Computed values

We ran r2SCAN+rVV10 on forsterite (Mg2SiO4) [Pnma] and found that its magnetic moment is 0.00 μB/formula unit. We ran r2SCAN+rVV10 on SbSi4Te5 [Immm] and found that its magnetic moment is 0.00 μB/formula unit. When FrCrN2 [Fd-3m] is calculated with r²SCAN, the magnetic moment is 1.0 μB/formula unit. When KCaInSb2 [I-4m2] is calculated with r2SCAN+rVV10, the magnetic moment is 0.00 μB/formula unit.